{"compound": "MgZn2Te3", "space_group": "Cmc21", "method": "r²SCAN", "volume of the conventional unit cell [Å³]": 727.0, "number of atoms in the cell": 24}
{"compound": "monoclinic AgSn2As3", "space_group": "Cc, monoclinic", "method": "r²SCAN", "volume of the conventional unit cell (Z = 4) [Å³]": 666.3}
{"compound": "Sc2GaAlO6", "space_group": "R3", "method": "r²SCAN", "volume of the conventional unit cell (hexagonal axes, 30 atoms) [Å³]": 305.8}
{"compound": "RbSbTe2", "space_group": "R-3m", "method": "r²SCAN+rVV10", "volume of the conventional unit cell (hexagonal axes) [Å³]": 442.1, "number of formula units Z": 3, "volume per atom [Å³]": 36.84}
{"compound": "monoclinic PbCd2S3", "space_group": "Cc, monoclinic", "method": "GGA-PBEsol", "volume of the conventional unit cell [Å³]": 651.8, "number of atoms in the cell": 24, "volume per atom [Å³]": 27.16}
{"compound": "tetragonal In3Al2Sb5", "space_group": "I-4m2, tetragonal", "method": "PBEsol+D3(BJ)", "volume of the conventional unit cell [Å³]": 627.1, "number of formula units Z": 2, "volume per atom [Å³]": 31.36}
{"compound": "B1 InN", "method": "r²SCAN+rVV10", "volume of the conventional unit cell [Å³]": 100.0, "number of atoms in the cell": 8}
{"compound": "tetragonal RhAg4", "space_group": "I4/m, tetragonal", "method": "r²SCAN", "volume of the conventional unit cell (10 atoms) [Å³]": 164.7}
{"compound": "monoclinic ordered YSc0.5In0.5N2", "space_group": "Cm, monoclinic", "method": "PET-OMAD-S+D3(BJ) (machine-learned potential)", "volume of the conventional unit cell [Å³]": 204.5, "number of atoms in the cell": 16}
{"compound": "monoclinic Hf4Pd3Pt", "space_group": "Pm, monoclinic", "method": "r²SCAN", "volume of the conventional unit cell [Å³]": 148.2, "number of formula units Z": 1, "volume per atom [Å³]": 18.53}
{"compound": "rhombohedral PbZn4S2Se3", "space_group": "R3m, rhombohedral", "method": "r²SCAN+rVV10", "volume of the conventional unit cell (hexagonal axes, 30 atoms) [Å³]": 711.8, "volume per atom [Å³]": 23.73}
{"compound": "trigonal TiSi2C3", "space_group": "P3m1, trigonal", "method": "SevenNet-0 (machine-learned potential)", "volume of the conventional unit cell (12 atoms) [Å³]": 135.5}
{"compound": "hexagonal SrAcMnFeO6", "space_group": "P6_3/mmc, hexagonal", "method": "r²SCAN+U", "volume of the conventional unit cell (40 atoms) [Å³]": 484.0}
{"compound": "tetragonal CeAg2Ge2", "space_group": "I4/mmm, tetragonal", "method": "AM05", "volume of the conventional unit cell (10 atoms) [Å³]": 195.2, "volume per atom [Å³]": 19.52}
{"compound": "orthorhombic CrNi2B4", "space_group": "Immm, orthorhombic", "method": "r²SCAN", "volume of the conventional unit cell [Å³]": 109.8, "number of atoms in the cell": 14}
{"compound": "hexagonal W3Co2Al3", "space_group": "P-62m, hexagonal", "method": "r²SCAN", "volume of the conventional unit cell [Å³]": 114.0, "number of formula units Z": 1}
{"compound": "tetragonal YSc2Au3", "space_group": "P4/mmm, tetragonal", "method": "DFT-LDA", "volume of the conventional unit cell [Å³]": 114.3, "number of formula units Z": 1, "volume per atom [Å³]": 19.05}
{"compound": "monoclinic CuClI", "space_group": "P2_1/m, monoclinic", "method": "rev-vdW-DF2", "volume of the conventional unit cell (Z = 2) [Å³]": 144.9}
{"compound": "monoclinic CsNbI4Cl2", "space_group": "Cm, monoclinic", "method": "HSEsol", "volume of the conventional unit cell (16 atoms) [Å³]": 636.6, "volume per atom [Å³]": 39.79}
{"compound": "BiGaO2S", "space_group": "P4mm", "method": "DFT-LDA", "volume of the conventional unit cell [Å³]": 78.97, "number of atoms in the cell": 5}
{"compound": "orthorhombic K2CuAlSb2", "space_group": "Ibam, orthorhombic", "method": "r²SCAN", "volume of the conventional unit cell [Å³]": 676.3, "number of formula units Z": 4}
{"compound": "orthorhombic BaTaN2", "space_group": "Cmce, orthorhombic", "method": "r²SCAN", "volume of the conventional unit cell (32 atoms) [Å³]": 601.6, "volume per atom [Å³]": 18.80}
{"compound": "orthorhombic ordered Sc0.5In1.5TiZnN", "space_group": "Fmmm, orthorhombic", "method": "PET-OMat-S (machine-learned potential)", "volume of the conventional unit cell [Å³]": 709.5, "number of atoms in the cell": 40, "volume per atom [Å³]": 17.74}
{"compound": "tetragonal K2Ce(PO4)2", "space_group": "I4_1/amd, tetragonal", "method": "DFT-LDA", "volume of the conventional unit cell [Å³]": 802.9, "number of formula units Z": 4, "volume per atom [Å³]": 15.44}
{"compound": "Pt2SeS4", "space_group": "Cmcm", "method": "r²SCAN+rVV10", "volume of the conventional unit cell (Z = 4) [Å³]": 560.0}
{"compound": "hexagonal NbMoPt6", "space_group": "P-6m2, hexagonal", "method": "r²SCAN", "volume of the conventional unit cell (8 atoms) [Å³]": 123.9, "volume per atom [Å³]": 15.48}
{"compound": "MnO2", "space_group": "P-3m1", "method": "GGA-PBE", "volume of the conventional unit cell [Å³]": 113.0, "number of formula units Z": 4, "volume per atom [Å³]": 9.420}
{"compound": "orthorhombic HoSCl", "space_group": "Pmmn, orthorhombic", "method": "r²SCAN+rVV10", "volume of the conventional unit cell (Z = 2) [Å³]": 156.1}
{"compound": "rhombohedral ordered Na0.5Li0.5TaO3", "space_group": "R3, rhombohedral", "method": "SevenNet-0 (machine-learned potential)", "volume of the conventional unit cell (hexagonal axes) [Å³]": 350.9, "number of atoms in the cell": 30}
{"compound": "orthorhombic CaPtPb2O6", "space_group": "Cmmm, orthorhombic", "method": "r²SCAN", "volume of the conventional unit cell [Å³]": 282.1, "number of formula units Z": 2, "volume per atom [Å³]": 14.11}
{"compound": "tetragonal Ca2BiTaO6", "space_group": "I4/m, tetragonal", "method": "GGA-PBEsol", "volume of the conventional unit cell (20 atoms) [Å³]": 280.9, "volume per atom [Å³]": 14.04}
{"compound": "R-phase TiNi", "space_group": "P-3, trigonal", "method": "r²SCAN", "volume of the conventional unit cell (Z = 9) [Å³]": 239.9, "volume per atom [Å³]": 13.33}